DFT results

We ran mBEEF on Au7Al (Fm-3m) and found that its volume of the conventional unit cell (Z = 4) is 532.7 Å³.
When thortveitite-type cadmium pyroarsenate is calculated with r2SCAN meta-GGA, the conventional cell volume (Z = 2) is 302.9 Å³.
When Sc2Hf2Cu3Ag (I4mm) is calculated with GGA-PBEsol, the unit cell volume (Z = 2) is 275.1 Å³.
We ran r2SCAN meta-GGA on CsBaF3 (R3c) and found that its unit cell volume (hexagonal axes, 30 atoms) is 745.5 Å³.
We ran rSCAN on InAl3Sb2As2 (Cm) and found that its volume of the unit cell is 438.2 Å³ and its number of atoms in the cell is 16.
We ran vdW-DF3-opt2 on NaSe2F2 (C2/m) and found that its unit cell volume (10 atoms) is 183.0 Å³.
When CdFeGe2O6 (C2/c) is calculated with GGA-PBEsol, the cell volume V (40 atoms) is 474.6 Å³ and the volume per atom is 11.86 Å³.
We ran GGA-PBE on TiMo5 (P2/m) and found that its unit cell volume is 94.53 Å³, its number of atoms in the cell is 6 and its volume per atom is 15.76 Å³.
We ran optB88-vdW on ZnSO4·7H2O (P212121) and found that its unit cell volume is 950.4 Å³, its number of atoms in the cell is 108 and its volume per atom is 8.800 Å³.
When BaCdGe (P63/mmc) is calculated with PET-MAD-S 1.6 (machine-learned potential), the unit cell volume (Z = 2) is 181.9 Å³.
We ran r²SCAN+U on Ca3Mn(SO4)2(OH)6·3H2O (P63/mmc) and found that its volume of the conventional unit cell (Z = 2) is 672.7 Å³.
We ran GGA-PBEsol on ZrVCo (Imma) and found that its conventional cell volume (Z = 4) is 174.6 Å³.
When Ba2OTe (P4/nmm) is calculated with r2SCAN meta-GGA, the cell volume V is 258.5 Å³ and the number of atoms in the cell is 8.
When PbGeTeS (R3m) is calculated with GGA-PBE, the volume of the unit cell (hexagonal axes, Z = 3) is 337.7 Å³ and the volume per atom is 28.14 Å³.
We ran r²SCAN+U+rVV10 on GeW2O7 (P-1) and found that its unit cell volume (20 atoms) is 251.8 Å³.
When SnC2H6F2 (P21/c) is calculated with r²SCAN+rVV10, the unit cell volume is 227.7 Å³ and the number of formula units Z is 2.